Q: What does r2SCAN+rVV10 shifted to the HSE06 gap give for ScCe3Rb4S8 (R-3m, No. 166)?
A: The photon energy at which the direct absorption coefficient reaches 1 μm⁻¹ is 2.90 eV, the theoretical absorption onset relative to the band gap is 0.14 eV, the photon energy at which the direct absorption coefficient reaches 10 μm⁻¹ is 5.22 eV, the α_direct at λ = 589 nm is 0.00 per μm and the maximum theoretical PV efficiency for a 0.5-micrometer-thick absorber (direct absorption only) is 5.4 %.

Task: estimate the r2SCAN+rVV10 shifted to the HSE06 gap result for Rb2Ag2SrBr6 (C2/m).
Answer: photon energy at which the direct absorption coefficient reaches 1 μm⁻¹ 4.08 eV, theoretical absorption onset relative to the band gap 0.30 eV, photon energy at which the direct absorption coefficient reaches 10 μm⁻¹ 4.83 eV, α_direct at λ = 589 nm 0.00 per μm and maximum theoretical PV efficiency for a 0.5-micrometer-thick absorber (direct absorption only) 0.0 %

Task: estimate the r2SCAN+U+rVV10 shifted to the HSE06 gap result for MnLi2GeBr6 (R3, No. 146).
Answer: photon energy at which the direct absorption coefficient reaches 1 μm⁻¹ 3.94 eV, theoretical absorption onset relative to the band gap 0.14 eV, photon energy at which the direct absorption coefficient reaches 10 μm⁻¹ 4.04 eV, α_direct at λ = 589 nm 0.00 per μm and maximum theoretical PV efficiency for a 0.5-micrometer-thick absorber (direct absorption only) 0.1 %

Task: estimate the r2SCAN+U shifted to the HSE06 gap result for PbFe3O13P3 (P2_1/m, No. 11).
Answer: photon energy at which the direct absorption coefficient reaches 1 μm⁻¹ 3.48 eV, theoretical absorption onset relative to the band gap 0.33 eV, photon energy at which the direct absorption coefficient reaches 10 μm⁻¹ 3.72 eV, α_direct at λ = 589 nm 0.00 per μm and maximum theoretical PV efficiency for a 0.5-micrometer-thick absorber (direct absorption only) 1.4 %

Q: What does r2SCAN+rVV10 shifted to the HSE06 gap give for CuC10N2H8Br4 (P-1, No. 2)?
A: The photon energy at which the direct absorption coefficient reaches 1 μm⁻¹ is 3.29 eV, the theoretical absorption onset relative to the band gap is 0.48 eV, the photon energy at which the direct absorption coefficient reaches 10 μm⁻¹ is 4.02 eV, the α_direct at λ = 589 nm is 0.00 per μm and the maximum theoretical PV efficiency for a 0.5-micrometer-thick absorber (direct absorption only) is 1.6 %.

Q: What does r2SCAN shifted to the HSE06 gap give for Ba4CePd3O12 (C2/m)?
A: The photon energy at which the direct absorption coefficient reaches 1 μm⁻¹ is 3.50 eV, the theoretical absorption onset relative to the band gap is 0.08 eV, the photon energy at which the direct absorption coefficient reaches 10 μm⁻¹ is 3.81 eV, the α_direct at λ = 589 nm is 0.00 per μm and the maximum theoretical PV efficiency for a 0.5-micrometer-thick absorber (direct absorption only) is 1.2 %.

Q: What does r2SCAN shifted to the HSE06 gap give for TcLiF5 (C2/c, No. 15)?
A: The photon energy at which the direct absorption coefficient reaches 1 μm⁻¹ is 4.43 eV, the theoretical absorption onset relative to the band gap is 0.80 eV, the photon energy at which the direct absorption coefficient reaches 10 μm⁻¹ is 4.49 eV, the α_direct at λ = 589 nm is 0.00 per μm and the maximum theoretical PV efficiency for a 0.5-micrometer-thick absorber (direct absorption only) is 0.0 %.

Q: What does r2SCAN shifted to the HSE06 gap give for Cu2Ba2P2Te2O13 (C2/c, No. 15)?
A: The photon energy at which the direct absorption coefficient reaches 1 μm⁻¹ is 3.98 eV, the theoretical absorption onset relative to the band gap is 0.18 eV, the photon energy at which the direct absorption coefficient reaches 10 μm⁻¹ is 5.18 eV, the α_direct at λ = 589 nm is 0.00 per μm and the maximum theoretical PV efficiency for a 0.5-micrometer-thick absorber (direct absorption only) is 0.0 %.

Task: estimate the r2SCAN shifted to the HSE06 gap result for BaNaAsO4 (P3m1, No. 156).
Answer: photon energy at which the direct absorption coefficient reaches 1 μm⁻¹ 6.17 eV, theoretical absorption onset relative to the band gap 0.58 eV, photon energy at which the direct absorption coefficient reaches 10 μm⁻¹ 6.82 eV, α_direct at λ = 589 nm 0.00 per μm and maximum theoretical PV efficiency for a 0.5-micrometer-thick absorber (direct absorption only) 0.0 %

Task: estimate the r2SCAN+rVV10 shifted to the HSE06 gap result for C2H6O6Zn (P2_1/c, No. 14).
Answer: photon energy at which the direct absorption coefficient reaches 1 μm⁻¹ 6.79 eV, theoretical absorption onset relative to the band gap 0.26 eV, photon energy at which the direct absorption coefficient reaches 10 μm⁻¹ 7.67 eV, α_direct at λ = 589 nm 0.00 per μm and maximum theoretical PV efficiency for a 0.5-micrometer-thick absorber (direct absorption only) 0.0 %

Q: What does r2SCAN+rVV10 shifted to the HSE06 gap give for CH3O3 (P21/c)?
A: The photon energy at which the direct absorption coefficient reaches 1 μm⁻¹ is 5.25 eV, the theoretical absorption onset relative to the band gap is 0.09 eV, the photon energy at which the direct absorption coefficient reaches 10 μm⁻¹ is 6.66 eV, the α_direct at λ = 589 nm is 0.00 per μm and the maximum theoretical PV efficiency for a 0.5-micrometer-thick absorber (direct absorption only) is 0.0 %.

Q: What does r2SCAN shifted to the HSE06 gap give for GdBiO3 (Cm)?
A: The photon energy at which the direct absorption coefficient reaches 1 μm⁻¹ is 4.30 eV, the theoretical absorption onset relative to the band gap is 0.17 eV, the photon energy at which the direct absorption coefficient reaches 10 μm⁻¹ is 4.89 eV, the α_direct at λ = 589 nm is 0.00 per μm and the maximum theoretical PV efficiency for a 0.5-micrometer-thick absorber (direct absorption only) is 0.0 %.

Q: What does r2SCAN+U+rVV10 shifted to the HSE06 gap give for Tl2FeCl4 (P21)?
A: The photon energy at which the direct absorption coefficient reaches 1 μm⁻¹ is 3.71 eV, the theoretical absorption onset relative to the band gap is 0.22 eV, the photon energy at which the direct absorption coefficient reaches 10 μm⁻¹ is 4.90 eV, the α_direct at λ = 589 nm is 0.00 per μm and the maximum theoretical PV efficiency for a 0.5-micrometer-thick absorber (direct absorption only) is 0.6 %.

Q: What does r2SCAN+rVV10 shifted to the HSE06 gap give for C18H15FN2O2 (P-1, No. 2)?
A: The photon energy at which the direct absorption coefficient reaches 1 μm⁻¹ is 3.93 eV, the theoretical absorption onset relative to the band gap is 0.10 eV, the photon energy at which the direct absorption coefficient reaches 10 μm⁻¹ is 4.27 eV, the α_direct at λ = 589 nm is 0.00 per μm and the maximum theoretical PV efficiency for a 0.5-micrometer-thick absorber (direct absorption only) is 0.1 %.

Task: estimate the r2SCAN shifted to the HSE06 gap result for Cd5(AsO4)3Cl (P63/m).
Answer: photon energy at which the direct absorption coefficient reaches 1 μm⁻¹ 4.07 eV, theoretical absorption onset relative to the band gap 1.15 eV, photon energy at which the direct absorption coefficient reaches 10 μm⁻¹ 4.86 eV, α_direct at λ = 589 nm 0.00 per μm and maximum theoretical PV efficiency for a 0.5-micrometer-thick absorber (direct absorption only) 0.7 %

Q: What does r2SCAN+rVV10 shifted to the HSE06 gap give for C6H4N2S3 (Cc)?
A: The photon energy at which the direct absorption coefficient reaches 1 μm⁻¹ is 3.96 eV, the theoretical absorption onset relative to the band gap is 0.05 eV, the photon energy at which the direct absorption coefficient reaches 10 μm⁻¹ is 4.57 eV, the α_direct at λ = 589 nm is 0.00 per μm and the maximum theoretical PV efficiency for a 0.5-micrometer-thick absorber (direct absorption only) is 0.0 %.

Q: What does r2SCAN shifted to the HSE06 gap give for BaTeF6 (P2_1/c, No. 14)?
A: The photon energy at which the direct absorption coefficient reaches 1 μm⁻¹ is 6.68 eV, the theoretical absorption onset relative to the band gap is 0.02 eV, the photon energy at which the direct absorption coefficient reaches 10 μm⁻¹ is 6.74 eV, the α_direct at λ = 589 nm is 0.00 per μm and the maximum theoretical PV efficiency for a 0.5-micrometer-thick absorber (direct absorption only) is 0.0 %.

Task: estimate the r2SCAN+rVV10 shifted to the HSE06 gap result for C9H6BrNO2 (P21/c).
Answer: photon energy at which the direct absorption coefficient reaches 1 μm⁻¹ 3.89 eV, theoretical absorption onset relative to the band gap 0.02 eV, photon energy at which the direct absorption coefficient reaches 10 μm⁻¹ 3.98 eV, α_direct at λ = 589 nm 0.00 per μm and maximum theoretical PV efficiency for a 0.5-micrometer-thick absorber (direct absorption only) 0.1 %

Task: estimate the r2SCAN+U shifted to the HSE06 gap result for NiTeF6 (R-3, No. 148).
Answer: photon energy at which the direct absorption coefficient reaches 1 μm⁻¹ 4.91 eV, theoretical absorption onset relative to the band gap 0.09 eV, photon energy at which the direct absorption coefficient reaches 10 μm⁻¹ 4.95 eV, α_direct at λ = 589 nm 0.00 per μm and maximum theoretical PV efficiency for a 0.5-micrometer-thick absorber (direct absorption only) 0.0 %

Task: estimate the r2SCAN+rVV10 shifted to the HSE06 gap result for TlAgIn2Cl8 (R-3).
Answer: photon energy at which the direct absorption coefficient reaches 1 μm⁻¹ 4.40 eV, theoretical absorption onset relative to the band gap 0.36 eV, photon energy at which the direct absorption coefficient reaches 10 μm⁻¹ 4.79 eV, α_direct at λ = 589 nm 0.00 per μm and maximum theoretical PV efficiency for a 0.5-micrometer-thick absorber (direct absorption only) 0.0 %

Task: estimate the r2SCAN shifted to the HSE06 gap result for Ce2SrBaO6 (P2_1/m, No. 11).
Answer: photon energy at which the direct absorption coefficient reaches 1 μm⁻¹ 4.42 eV, theoretical absorption onset relative to the band gap 0.25 eV, photon energy at which the direct absorption coefficient reaches 10 μm⁻¹ 4.61 eV, α_direct at λ = 589 nm 0.00 per μm and maximum theoretical PV efficiency for a 0.5-micrometer-thick absorber (direct absorption only) 0.0 %

Q: What does r2SCAN shifted to the HSE06 gap give for Ca4ZrTi3Si4O20 (P-1)?
A: The photon energy at which the direct absorption coefficient reaches 1 μm⁻¹ is 4.75 eV, the theoretical absorption onset relative to the band gap is 0.09 eV, the photon energy at which the direct absorption coefficient reaches 10 μm⁻¹ is 4.94 eV, the α_direct at λ = 589 nm is 0.00 per μm and the maximum theoretical PV efficiency for a 0.5-micrometer-thick absorber (direct absorption only) is 0.0 %.

Q: What does r2SCAN shifted to the HSE06 gap give for GdO2H (P2_1/m, No. 11)?
A: The photon energy at which the direct absorption coefficient reaches 1 μm⁻¹ is 5.98 eV, the theoretical absorption onset relative to the band gap is 0.47 eV, the photon energy at which the direct absorption coefficient reaches 10 μm⁻¹ is 6.20 eV, the α_direct at λ = 589 nm is 0.00 per μm and the maximum theoretical PV efficiency for a 0.5-micrometer-thick absorber (direct absorption only) is 0.0 %.

Task: estimate the r2SCAN shifted to the HSE06 gap result for Sm2Be2GeO7 (P-421m) (remark: 4f levels left out).
Answer: photon energy at which the direct absorption coefficient reaches 1 μm⁻¹ 6.36 eV, theoretical absorption onset relative to the band gap 0.04 eV, photon energy at which the direct absorption coefficient reaches 10 μm⁻¹ 7.01 eV, α_direct at λ = 589 nm 0.00 per μm and maximum theoretical PV efficiency for a 0.5-micrometer-thick absorber (direct absorption only) 0.0 %